Calculated properties

tetragonal Y₅MgAl₄ in P4/mmm by r²SCAN -> distance to the convex hull 33 meV atom⁻¹, cohesive energy (E_coh) 4.05 eV atom⁻¹, density of states at the Fermi energy 0.44 per eV per atom, bare electronic specific heat coefficient γ 10.3 mJ/(mol K²), theoretical density 3.96 g cm⁻³
orthorhombic Sr₄BiAsN in Cmcm by r²SCAN+rVV10 -> distance to the convex hull 106 meV atom⁻¹, cohesive energy (E_coh) 3.67 eV atom⁻¹, density of states at the Fermi energy 0.53 per eV per atom, bare electronic specific heat coefficient γ 8.68 mJ/(mol K²), theoretical density 5.15 g cm⁻³, formation energy per atom including spin-orbit coupling -1.073 eV atom⁻¹
tetragonal LaTiNbGe₂ in I4̄m2 by r²SCAN -> distance to the convex hull 69 meV atom⁻¹, cohesive energy (E_coh) 5.27 eV atom⁻¹, density of states at the Fermi energy 0.57 per eV per atom, bare electronic specific heat coefficient γ 6.70 mJ/(mol K²), theoretical density 6.79 g cm⁻³
Ba4GeSb in C2/c by r²SCAN -> distance to the convex hull 71 meV atom⁻¹, cohesive energy (E_coh) 3.24 eV atom⁻¹, density of states at the Fermi energy 0.47 per eV per atom, bare electronic specific heat coefficient γ 6.66 mJ/(mol K²), theoretical density 4.62 g cm⁻³, formation energy per atom including spin-orbit coupling -0.813 eV atom⁻¹
rhombohedral La₂SI₂ in R3̄m by r²SCAN+rVV10 -> distance to the convex hull 0.0 meV atom⁻¹, cohesive energy (E_coh) 4.91 eV atom⁻¹, density of states at the Fermi energy 0.28 per eV per atom, bare electronic specific heat coefficient γ 3.30 mJ/(mol K²), theoretical density 5.50 g cm⁻³, formation energy per atom including spin-orbit coupling -2.012 eV atom⁻¹
orthorhombic Ti₂Nb₂VB₆ in Cmmm by r²SCAN -> distance to the convex hull 82 meV atom⁻¹, cohesive energy (E_coh) 6.70 eV atom⁻¹, density of states at the Fermi energy 0.20 per eV per atom, bare electronic specific heat coefficient γ 5.3 mJ/(mol K²), theoretical density 5.95 g cm⁻³
Pt7Ga2Sn in I4/mmm by r²SCAN -> distance to the convex hull 42 meV atom⁻¹, cohesive energy (E_coh) 5.33 eV atom⁻¹, density of states at the Fermi energy 0.27 per eV per atom, bare electronic specific heat coefficient γ 6.3 mJ/(mol K²), theoretical density 16.47 g cm⁻³, formation energy per atom including spin-orbit coupling -0.418 eV atom⁻¹
orthorhombic CaY₅Rh₆ in Immm by r²SCAN -> distance to the convex hull 0.0 meV atom⁻¹, cohesive energy (E_coh) 5.41 eV atom⁻¹, density of states at the Fermi energy 0.36 per eV per atom, bare electronic specific heat coefficient γ 10.3 mJ/(mol K²), theoretical density 7.69 g cm⁻³